trigonal YAgTe2 (space group P3m1), at a temperature of 300 K
functional: r2SCAN+rVV10
lattice thermal conductivity: 0.93 W/(m K)
isotopically pure lattice thermal conductivity: 0.94 W/(m K)
lattice thermal conductivity in 100 nm grains: 0.68 W/(m K)
lattice thermal diffusivity: 0.72 mm²/s
isochoric heat capacity: 1.29 MJ/(m³ K)
heat capacity weighted anharmonic linewidth percent of frequency: 6.0

C8H8O4Zn (space group P-1)
functional: r2SCAN+rVV10
mean Bader charge (Zn): 1.40 e
mean Bader charge (H): 0.04 e
mean Bader charge (C): 0.42 e
mean Bader charge (O): -1.27 e